Calculated properties

LaSc₃Si₃ (R3c) was studied in r2SCAN, where its volume of the unit cell (hexagonal axes, Z = 6) equals 921.1 Å³. Within PET-MAD-S 1.6 (machine-learned potential), Al₃Ga₂As₅ (Imm2) is found to have a volume of the conventional unit cell (20 atoms) of 457.8 Å³.